Simulation summary

According to r²SCAN+rVV10, monoclinic barium palladium arsenide Ba2PdAs2 (space group C2/m, monoclinic) has a N(E_F) of 0.47 per eV per atom.
According to r²SCAN, rhombohedral zirconium sulfide Zr2S3 (space group R-3, rhombohedral) has an ε_2^inter(0.5 eV) of 18, an ε_2^inter(0.75 eV) of 20, an ε_2^inter(1 eV) of 19, an ε_2^inter(1.25 eV) of 17, an ε_2^inter(1.5 eV) of 12 and an ε_2^inter(2 eV) of 4.0.
According to r²SCAN+rVV10 shifted to the HSE06 gap, tetragonal ordered KMgSb0.5As0.5 (space group P4mm, tetragonal) has an index of refraction at 589 nm for light polarized perpendicular to the c-axis of 3.03 and a n (E ∥ c, λ = 589 nm) of 2.98.
According to r²SCAN+U, monoclinic Co2Na2TeO6 (space group C2/m, monoclinic) has a Θ_CW of 13 K.
According to r²SCAN, tetragonal Ce-Co-In compound CeCoIn5 (space group P4/mmm, tetragonal) has a maximum local spin magnetic moment μ_spin within a sphere of 1.06 Bohr magnetons.
At the r²SCAN level, hexagonal La3WO9B (space group P63, hexagonal) (evaluated at temperature T = 300 K) shows a lattice thermal conductivity along the a axis of 1.1 W/mK, a κ_ph ∥ b of 1.1 W/mK and a LTC along the c-axis of 1.5 W/mK.
At the r²SCAN with HSE06 band edges level, interstitial sulfur in orthorhombic sodium copper zirconium sulfide NaCuZrS3 (space group Cmcm, orthorhombic) (at the allowed chemical potentials that minimize its formation energy) (remark: further charges may be stable) shows a defect formation energy E^f for a mid-gap Fermi level of 1.60 eV.
At the evGW0 from r²SCAN level, HgZn2Si3As6 (space group C2) shows a smallest direct gap from eigenvalue self-consistent GW0 of 1.61 eV.
According to r²SCAN+U, orthorhombic titanium niobium oxide Ti3NbO8 (space group Cmc21, orthorhombic) has a Bader volume averaged over Ti sites of 7.3 Å3, a Bader volume averaged over Nb sites of 9.1 Å3 and a Bader volume averaged over O sites of 14.0 Å3.
According to r²SCAN+rVV10, tetragonal lithium hydroxide (space group P4/nmm, tetragonal) has an average phonon frequency of the Li atoms of 456 cm-1, an average phonon frequency of the O atoms of 363 cm-1 and an average phonon frequency of the H atoms of 1557 cm-1.
At the r²SCAN+rVV10 level, amorphous Te-Se-Ge (28 at.% Se and 7 at.% Ge, balance Te) (remark: a learned potential made the glass) shows a material density of 5.298 g/cc, a tensile modulus of 18.143 GPa, an average coordination number of 2.324, a mean nearest-neighbour bond distance of 2.668 Å and a ΔE_f of 0.051 eV per atom.
At the r²SCAN+rVV10 with HSE06 band edges level, S on Sb's site in InSbS3 (space group Pnma) shows a (0/+1) CTL above the VBM of 0.91 eV, a (0/+1) CTL below the CBM of 1.22 eV, a (-1/0) CTL above the VBM of 0.93 eV and a (-1/0) CTL below the CBM of 1.20 eV.
At the r²SCAN+rVV10 level, triclinic C11H23Cl2NSi2Ti (space group P-1, triclinic) shows a m_h* at 12° from [10−1] of 25 m_0 and a m_h* at 30° from [111] of 38 m_0.
At the a photovoltaic cell's simulation (drift-diffusion, with HSE06's gap and AMSET on r²SCAN's bands) level, orthorhombic ZnSiAsP (space group I212121, orthorhombic) shows a PCE under a 520 nm laser of 9.6 %, a fill factor under 520 nm laser illumination of 72 %, a J_sc/P_in (520 nm laser) of 118 mA/W and an open-circuit photovoltage under laser excitation at 520 nm of 1.14 V.
In the lab, NaH2PO4 (P21/c) shows a refractive index of 1.517 (at 589 nm, greatest principal value). At the HSE06+BSE level, NaH2PO4 (space group Fdd2) shows a lowest direct exciton binding energy of 1.425 eV, an energy of the first bright exciton of 6.066 eV and a n(589 nm) with excitonic effects of 1.592.
At the r²SCAN level, rhombohedral Y-Au-Zn-Ga compound YAu2Zn2Ga2 (space group R-3m, rhombohedral) shows a Re ε_r at 633 nm wavelength of -4.3 and a dielectric loss factor ε″ at 633 nm wavelength of 13.
At the r²SCAN+rVV10 level, orthorhombic carbon disulfide (space group Cmce, orthorhombic) shows a net magnetic moment μ of 0.00 Bohr magnetons per atom.
According to r²SCAN, cubic Ca-Pt-Ga compound Ca3Pt4Ga4 (space group I-43m, cubic) has a N(E_F) of 0.27 per eV per atom.
According to r²SCAN+D3(BJ), monoclinic AsPTe3 (space group P2/m, monoclinic) has an average bond length from As to its 6 closest atoms of 2.873 Å and an average bond length from P to its 6 closest atoms of 2.817 Å.
At the r²SCAN level, EuPb (space group P4/mmm) shows a hyperbolic bandwidth of 0.00 eV and an absorptive part ε_2 of the interband dielectric function averaged from 800 to 2500 nm of 32.
At the HSE06+SOC level, orthorhombic antimony selenide (space group Fdd2, orthorhombic) shows a S (undoped, 300 K) of -61 uV/K, a S (undoped, 600 K) of -35 uV/K and a S (undoped, 900 K) of -41 uV/K.
At the HSE06+D3 level, orthorhombic BHSe (space group Pnnm, orthorhombic) shows a calculated min. direct gap of 4.10 eV and a D_calc of 3.91 g/cc.
At the r²SCAN level, monoclinic MgSrP3O2N5 (space group P21/c, monoclinic) shows a bulk/shear modulus ratio of 1.68, a longitudinal sound velocity of 7.41 km s⁻¹, a speed of sound (transverse waves) of 4.27 km s⁻¹, an average speed of sound of 4.74 km s⁻¹, a T_D of 620 K and a lower limit of lattice thermal conductivity of 1.7 W/mK.
According to r²SCAN+rVV10, monoclinic mercury gallium chloride HgGaCl3 (space group P21, monoclinic) has a hole effective mass along a of 0.92 m_0, an effective mass of holes in the b direction of 6.0 m_0 and an effective hole mass along the ab-plane normal of 30 m_0.